{"compound": "ZrTe2(0001) with a Pd2Si(10-10) overlayer", "method": "r²SCAN+rVV10", "shortest nearest-neighbour distance across the interface [Å]": 2.61, "contact potential difference Φ(Pd2Si) − Φ(ZrTe2) [eV]": -0.324}
{"compound": "WCo2", "space_group": "Fd-3m", "method": "MS0", "enthalpy of formation [eV/atom]": 0.00}
{"compound": "La2CoPtC", "space_group": "P4/mmm", "method": "MACE-MPA-0 (machine-learned potential)", "C44 [GPa]": 8.53, "polycrystalline Poisson's ratio ν (Hill average)": 0.372, "speed of sound (longitudinal, polycrystalline) [km/s]": 3.965, "S-wave velocity of the polycrystalline material [km/s]": 1.790, "elastic Debye temperature θD [K]": 221.0}
{"compound": "HgNa2Br4", "space_group": "Cmmm", "system": "neutral Br vacancy (VBr) (4-fold site), 28-atom cell", "method": "rMS-RPBEl", "remark": "doubtful", "calculated largest gap near EF [eV]": 2.275}
{"compound": "AlAg3F8", "space_group": "P1", "method": "DFT (r2SCAN)", "shortest Al–F bond length [Å]": 1.77, "shortest Ag–F bond length [Å]": 2.10}
{"compound": "FeBO3", "space_group": "P63/mmc", "method": "r²SCAN+U", "mh (∥ ab) [mₑ]": 1.1, "hole eff. mass (c direction) [mₑ]": 7.2}
{"compound": "BiSnPt2", "space_group": "P-6m2", "method": "r²SCAN+rVV10", "crystal density [g cm⁻³]": 13.98, "energy relative to competing phases [meV per atom]": 26, "cohesive energy [eV/atom]": 4.98, "total DOS at the Fermi energy [per eV per atom]": 0.36}
{"compound": "glassy silicon-arsenic-selenium-sulfur (14 at.% Si, 39 at.% As, 18.3 at.% Se and 28.7 at.% S)", "method": "r²SCAN+D3", "remark": "a learned potential made the glass", "formation energy E_f [eV/atom]": -0.208}
{"compound": "FeMnPo2", "space_group": "Pccm", "method": "r²SCAN+rVV10", "K0 [GPa]": 20}
{"compound": "Fe2RhAu", "space_group": "P4/mmm", "method": "DFT (r2SCAN)", "average atomic basin volume of iron from Bader analysis [Å^3]": 10.8, "average atomic basin volume of rhodium from Bader analysis [Å^3]": 16.2, "average atomic basin volume of gold from Bader analysis [Å^3]": 18.4}
{"compound": "VCsI3", "space_group": "P63/mmc", "method": "r²SCAN+U+rVV10", "electric field gradient Vzz at Cs [×10²¹ V/m²]": 2.66, "Cs quadrupolar asymmetry parameter ηQ": 0.00, "magnitude of e²qQ/h at the Cs site [MHz]": 0.220, "highest NQR transition frequency for Cs [MHz]": 0.047, "electric field gradient Vzz at V [×10²¹ V/m²]": -0.191, "V quadrupolar asymmetry parameter ηQ": 0.03}
{"compound": "Ba2ZnPb", "space_group": "Fm-3m", "method": "hybrid DFT (HSE06)", "minimum optical phonon frequency ω_min at the Γ point (imaginary modes negative) [cm⁻¹]": 52.63}
{"compound": "VNiB", "space_group": "Cmcm", "method": "DFT (r2SCAN)", "K0 [GPa]": 262}
{"compound": "NH4LuCl4", "space_group": "C2/c", "method": "r²SCAN+rVV10", "N 2p PDOS per atom integrated over occupied states": 4.2, "occupied N 2p band center relative to the valence band maximum [eV]": -7.35, "H 1s PDOS per atom integrated over occupied states": 0.4, "occupied H 1s band center relative to the valence band maximum [eV]": -7.35, "Lu 5d PDOS per atom integrated over occupied states": 1.3, "occupied Lu 5d band center relative to the valence band maximum [eV]": -2.00}
{"compound": "Pd2Ni2La3Ge4", "space_group": "Immm", "method": "DFT (r2SCAN)", "CIELAB lightness L*": 68, "a* value": 1, "colour coordinate b*": -4, "C*": 4}
{"compound": "K(HF)(H2PO4)", "space_group": "P21/c", "method": "DFT (r2SCAN)", "density of states effective mass for electrons [mₑ]": 0.55, "effective density of states in the conduction band at 300 K [cm^-3]": 1e+19, "ΔE to next CB [eV]": 0.96, "hole effective mass [mₑ]": 7.4, "hole density-of-states effective mass [mₑ]": 8.3, "effective density of states at the valence band edge at 300 K [cm^-3]": 6e+20}
{"compound": "C3H11AlOSi", "space_group": "C2/c", "system": "CB electrons", "method": "r²SCAN with spin–orbit coupling", "thermoelectric power (TEP) at 600 K with doping of 1e+18 per cubic centimetre [uV/K]": -598, "thermoelectric power (TEP) at 600 K with doping of 1e+19 per cubic centimetre [uV/K]": -400, "thermoelectric power (TEP) at 600 K with doping of 1e+20 per cubic centimetre [uV/K]": -210, "thermoelectric power (TEP) at 600 K with doping of 1e+21 per cubic centimetre [uV/K]": -47}
{"compound": "tetragonal BaTiO3(110) with a LaScO3(100) overlayer", "method": "r²SCAN+rVV10", "work of separation [J/m²]": 2.82, "shortest nearest-neighbour distance across the interface [Å]": 1.96, "interfacial dipole shift [eV]": -0.143}
{"compound": "SiP4H8", "space_group": "P21/c", "method": "r²SCAN+rVV10 shifted to the HSE06 gap", "energy at which direct absorption first reaches 1 per micrometre [eV]": 4.45, "calculated onset–gap separation (E_onset − E_gap) [eV]": 0.15, "energy at which direct absorption first reaches 10 per micrometre [eV]": 4.83, "direct optical absorption coefficient α at λ = 589 nm [per μm]": 0.00, "ideal solar conversion efficiency of a 0.5 micron thick PV cell without phonon-assisted absorption [%]": 0.0}
{"compound": "GaSb3SeTe5", "space_group": "Pm", "method": "rVV10", "remark": "without LO-TO splitting", "highest phonon wavenumber at q = 0 (without LO–TO splitting) [cm⁻¹]": 168}
{"compound": "RbLi2SbBr6", "space_group": "R-3", "system": "Pb substituting for Sb, 1 in 4", "method": "AM05", "remark": "doubtful: the moment doesn't fit the electron count, so bands are partly filled on this k-mesh", "total magnetization of the cell [μ_B]": 0.720, "maximum site-projected spin moment [μ_B]": 0.101}
{"compound": "Pu2Ni17", "space_group": "P63/mmc", "method": "DFT (r2SCAN)", "6d-projected local density of states at the Fermi level per eV per plutonium atom": 0.27, "5f-projected local density of states at the Fermi level per eV per plutonium atom": 2.57, "3d-projected local density of states at the Fermi level per eV per nickel atom": 1.08}
{"compound": "Gd2CuTiO6", "space_group": "P21/m", "method": "r²SCAN+U, with HSE06's ε∞", "highest optical phonon frequency for q → 0 including the nonanalytic term [cm⁻¹]": 739, "maximum refractive index n over all polarization directions": 2.26}
{"compound": "Pa8CrS17", "space_group": "C2/m", "method": "DFT (r2SCAN)", "DOS at EF [per eV per atom]": 0.47}
{"compound": "InMnF3", "space_group": "Ama2", "method": "r²SCAN+U", "me* along c [mₑ]": 0.45, "effective mass of electrons along the crystallographic a axis [mₑ]": 0.68, "electron mass parallel to the b-axis [mₑ]": 0.75}
{"compound": "KDy(SO4)2·H2O", "space_group": "P21/c", "method": "r²SCAN shifted to the HSE06 gap", "static index of refraction (electronic only)": 1.60, "high-frequency dielectric constant ε∞": 2.55, "589 nm refractive index": 1.61, "Δn(λ → ∞)": 0.021, "Δn(589 nm)": 0.022, "constringence": 78, "measured": "refractive index = 1.575 (single crystal, at 591 nm, middle principal value, 298 K)"}
{"compound": "Sr2CsCl5", "space_group": "Immm", "method": "r²SCAN+rVV10", "phonon cut-off frequency ν_max [cm⁻¹]": 274, "maximum ωLO(Γ) [cm⁻¹]": 274, "mean phonon frequency [cm⁻¹]": 127, "Debye temperature θD from the average phonon frequency [K]": 243, "max. phononic bandgap width [cm⁻¹]": 14, "phonon zero-point energy EZP [meV per atom]": 23.6}
{"compound": "Mg3BeS4", "space_group": "I-42m", "method": "DFT (r2SCAN)", "K0 [GPa]": 69}
{"compound": "12R-CrNaCs2F6", "method": "r²SCAN+U", "calculated E_gap [eV]": 4.11}
{"compound": "Pu2Na2RbO7", "space_group": "Cmcm", "method": "DFT (r2SCAN)", "effective mass of electrons along the crystallographic a axis [mₑ]": 2.3, "electron mass parallel to the b-axis [mₑ]": 4.6, "me* along c [mₑ]": 15}
{"compound": "CdSnSeTe", "system": "sheet, +1% biaxial strain in its plane", "method": "DFT (PBEsol)", "remark": "doubtful", "electron affinity (EA) [eV]": 4.59}
{"compound": "InGaZnO4", "space_group": "P2/m", "system": "Al on Zn's site next to N on O's site, an ordered alloy", "method": "PBE0", "pair binding energy for Al_Zn⁺¹ + N_O⁰ -> (Al_Zn–N_O)⁺¹ (positive means attraction) [eV]": -0.02, "pair binding energy for Al_Zn⁺¹ + N_O⁻¹ -> (Al_Zn–N_O)⁰ (positive means attraction) [eV]": 0.77}